First-principles data

[r2SCANh] wurtzite-stannite Li2CdGeS4: volume of the unit cell (Z = 2) = 340.0 Å³, volume per atom = 21.25 Å³